Calculated properties

Calculations on F6NaPbV (P-31c) with r²SCAN+U yield an on-site magnetic moment m_V of 1.54 μB.

Calculations on K2NpO6Sb (Fm-3m) with r2SCAN yield an on-site magnetic moment m_Np of 1.80 μB.

With r²SCAN+rVV10, we obtain for Li4Sc3NpTe8 (R-3m) an on-site magnetic moment m_Np of 3.75 μB.

With r²SCAN+U, we obtain for LiEuUF8 (I-4) an on-site magnetic moment m_Eu of 6.08 μB and an on-site magnetic moment m_U of 1.51 μB.

Calculations on GaMoTiV (F-43m) with r2SCAN yield an on-site magnetic moment m_Ti of -0.54 μB, an on-site magnetic moment m_V of 1.17 μB and an on-site magnetic moment m_Mo of -0.31 μB.

Calculations on CrKSSe (R3m) with r2SCAN yield an on-site magnetic moment m_Cr of 2.91 μB, an on-site magnetic moment m_Se of -0.11 μB and an on-site magnetic moment m_S of -0.08 μB.

Calculations on CaF8K2Np (I-4m2) with r²SCAN+U yield an on-site magnetic moment m_Np of 2.65 μB.

With r²SCAN+rVV10, we obtain for BaEuMgTe3 (Cmcm) an on-site magnetic moment m_Eu of 6.89 μB.

With r2SCAN, we obtain for Ge3Nb3V2 (P6_3/mcm) an on-site magnetic moment m_Nb of 0.09 μB.

Calculations on CrFe3 (Cmmm) with r2SCAN yield an on-site magnetic moment m_Cr of -0.61 μB.

Calculations on La4FeBi2 (I4/mmm) with r²SCAN+rVV10 yield an on-site magnetic moment m_Fe of -0.05 μB.

With r2SCAN, we obtain for Ga2HNi6 (Fm-3m) an on-site magnetic moment m_Ni of 0.20 μB.

With r2SCAN, we obtain for FeGaRh2 (Fm-3m) an on-site magnetic moment m_Rh of 0.58 μB and an on-site magnetic moment m_Fe of 3.42 μB.

With r²SCAN+rVV10, we obtain for AgBa2PuS5 (Cmc2_1) an on-site magnetic moment m_Ag of -0.07 μB and an on-site magnetic moment m_Pu of 3.98 μB.

With r2SCAN, we obtain for Al4Gd2O15Sr6 (C2) an on-site magnetic moment m_Gd of 6.83 μB.

Calculations on GeMg2Ru2 (P4/mbm) with r2SCAN yield an on-site magnetic moment m_Ru of 0.30 μB.